Computed values

Crystal  Space group  Method  Result
Zn₄Ga₅Al₂  Immm  DFT-r2SCAN  ω_p 7.26 eV; root mean square (RMS) electron velocity on the Fermi surface 10.7 ×10⁵ m/s; ρ_0λ product 10.8 ×10⁻¹⁶ Ω m²; lowest plasma frequency ω_p 5.59 eV; highest plasma frequency ω_p in any direction 9.35 eV; ρλ along the most favorable axis 7.27 ×10⁻¹⁶ Ω m²
Rh₁₃Ir₃  Amm2  DFT-r2SCAN  ω_p 6.22 eV; root mean square (RMS) electron velocity on the Fermi surface 3.86 ×10⁵ m/s; ρ_0λ product 5.48 ×10⁻¹⁶ Ω m²; lowest plasma frequency ω_p 5.20 eV; highest plasma frequency ω_p in any direction 7.19 eV; ρλ along the most favorable axis 4.01 ×10⁻¹⁶ Ω m²
Al₈C₃N₄  R3̄m  DFT-r2SCAN  ω_p 1.99 eV; root mean square (RMS) electron velocity on the Fermi surface 4.25 ×10⁵ m/s; ρ_0λ product 59.1 ×10⁻¹⁶ Ω m²; lowest plasma frequency ω_p 0.05 eV; highest plasma frequency ω_p in any direction 2.43 eV; ρλ along the most favorable axis 39.4 ×10⁻¹⁶ Ω m²
Ce₄OS₆  P6₃mc  DFT-r2SCAN  ω_p 0.29 eV; root mean square (RMS) electron velocity on the Fermi surface 0.21 ×10⁵ m/s; ρ_0λ product 153 ×10⁻¹⁶ Ω m²; lowest plasma frequency ω_p 0.16 eV; highest plasma frequency ω_p in any direction 0.46 eV; ρλ along the most favorable axis 74.0 ×10⁻¹⁶ Ω m²
MnRuRhAl  F-43m  DFT-r2SCAN  ω_p 3.66 eV; root mean square (RMS) electron velocity on the Fermi surface 3.80 ×10⁵ m/s; ρ_0λ product 14.8 ×10⁻¹⁶ Ω m²
La₂AuAl₆Si₄  R3̄m  DFT-r2SCAN  ω_p 3.76 eV; root mean square (RMS) electron velocity on the Fermi surface 6.62 ×10⁵ m/s; ρ_0λ product 23.8 ×10⁻¹⁶ Ω m²; lowest plasma frequency ω_p 1.60 eV; highest plasma frequency ω_p in any direction 4.47 eV; ρλ along the most favorable axis 17.1 ×10⁻¹⁶ Ω m²
GdOs₂CP  Cmcm  DFT-r2SCAN  ω_p 3.16 eV; root mean square (RMS) electron velocity on the Fermi surface 4.19 ×10⁵ m/s; ρ_0λ product 21.9 ×10⁻¹⁶ Ω m²; lowest plasma frequency ω_p 2.15 eV; highest plasma frequency ω_p in any direction 4.05 eV; ρλ along the most favorable axis 13.9 ×10⁻¹⁶ Ω m²
CuAg₂In₂  C2/c  DFT-r2SCAN  ω_p 5.87 eV; root mean square (RMS) electron velocity on the Fermi surface 10.9 ×10⁵ m/s; ρ_0λ product 16.3 ×10⁻¹⁶ Ω m²; lowest plasma frequency ω_p 5.16 eV; highest plasma frequency ω_p in any direction 6.58 eV; ρλ along the most favorable axis 13.5 ×10⁻¹⁶ Ω m²
Mg₄IrPd₃  P4/mmm  DFT-r2SCAN  ω_p 5.37 eV; root mean square (RMS) electron velocity on the Fermi surface 7.90 ×10⁵ m/s; ρ_0λ product 14.5 ×10⁻¹⁶ Ω m²; lowest plasma frequency ω_p 5.18 eV; highest plasma frequency ω_p in any direction 5.46 eV; ρλ along the most favorable axis 13.2 ×10⁻¹⁶ Ω m²
Pt₆Cu₂B  Fm3̄m  DFT-r2SCAN  ω_p 4.62 eV; root mean square (RMS) electron velocity on the Fermi surface 3.75 ×10⁵ m/s; ρ_0λ product 9.43 ×10⁻¹⁶ Ω m²
RhInSb  F-43m  DFT-r2SCAN  ω_p 5.88 eV; root mean square (RMS) electron velocity on the Fermi surface 8.26 ×10⁵ m/s; ρ_0λ product 12.3 ×10⁻¹⁶ Ω m²
YRuGe₂  Immm  DFT-r2SCAN  ω_p 3.32 eV; root mean square (RMS) electron velocity on the Fermi surface 3.60 ×10⁵ m/s; ρ_0λ product 18.4 ×10⁻¹⁶ Ω m²; lowest plasma frequency ω_p 2.11 eV; highest plasma frequency ω_p in any direction 4.42 eV; ρλ along the most favorable axis 11.7 ×10⁻¹⁶ Ω m²
Mg₇Au₂  P3̄m1  DFT-r2SCAN  ω_p 6.50 eV; root mean square (RMS) electron velocity on the Fermi surface 10.7 ×10⁵ m/s; ρ_0λ product 12.9 ×10⁻¹⁶ Ω m²; lowest plasma frequency ω_p 6.01 eV; highest plasma frequency ω_p in any direction 6.73 eV; ρλ along the most favorable axis 12.3 ×10⁻¹⁶ Ω m²
RhAs₄  P2₁/c  DFT-r2SCAN  ω_p 3.51 eV; root mean square (RMS) electron velocity on the Fermi surface 6.88 ×10⁵ m/s; ρ_0λ product 29.2 ×10⁻¹⁶ Ω m²; lowest plasma frequency ω_p 1.63 eV; highest plasma frequency ω_p in any direction 4.20 eV; ρλ along the most favorable axis 20.9 ×10⁻¹⁶ Ω m²
CeCrOS₂  C2/m  DFT-r2SCAN  ω_p 0.66 eV; root mean square (RMS) electron velocity on the Fermi surface 0.75 ×10⁵ m/s; ρ_0λ product 135 ×10⁻¹⁶ Ω m²; lowest plasma frequency ω_p 0.44 eV; highest plasma frequency ω_p in any direction 0.90 eV; ρλ along the most favorable axis 86.2 ×10⁻¹⁶ Ω m²
Ti₃Pd₁₂Al  P4/mmm  DFT-r2SCAN  ω_p 2.25 eV; root mean square (RMS) electron velocity on the Fermi surface 4.39 ×10⁵ m/s; ρ_0λ product 47.5 ×10⁻¹⁶ Ω m²; lowest plasma frequency ω_p 1.44 eV; highest plasma frequency ω_p in any direction 2.56 eV; ρλ along the most favorable axis 37.1 ×10⁻¹⁶ Ω m²
La₂Pd₂Pt₅Sb  P4/mbm  DFT-r2SCAN  ω_p 2.30 eV; root mean square (RMS) electron velocity on the Fermi surface 3.63 ×10⁵ m/s; ρ_0λ product 37.1 ×10⁻¹⁶ Ω m²; lowest plasma frequency ω_p 2.19 eV; highest plasma frequency ω_p in any direction 2.49 eV; ρλ along the most favorable axis 31.7 ×10⁻¹⁶ Ω m²
ScPt₂Si₃  C2/m  DFT-r2SCAN  ω_p 3.10 eV; root mean square (RMS) electron velocity on the Fermi surface 3.87 ×10⁵ m/s; ρ_0λ product 22.1 ×10⁻¹⁶ Ω m²; lowest plasma frequency ω_p 2.08 eV; highest plasma frequency ω_p in any direction 3.63 eV; ρλ along the most favorable axis 14.9 ×10⁻¹⁶ Ω m²
Y2Pd3PtAl4  P-4m2  DFT-r2SCAN  ω_p 4.94 eV; root mean square (RMS) electron velocity on the Fermi surface 5.19 ×10⁵ m/s; ρ_0λ product 11.2 ×10⁻¹⁶ Ω m²; lowest plasma frequency ω_p 3.98 eV; highest plasma frequency ω_p in any direction 5.36 eV; ρλ along the most favorable axis 9.34 ×10⁻¹⁶ Ω m²
DyAs  Fm-3m  DFT-r2SCAN  ω_p 2.04 eV; root mean square (RMS) electron velocity on the Fermi surface 6.84 ×10⁵ m/s; ρ_0λ product 82.6 ×10⁻¹⁶ Ω m²
Pd₇Bi  Fm3̄m  DFT-r2SCAN  ω_p 2.87 eV; root mean square (RMS) electron velocity on the Fermi surface 1.97 ×10⁵ m/s; ρ_0λ product 13.8 ×10⁻¹⁶ Ω m²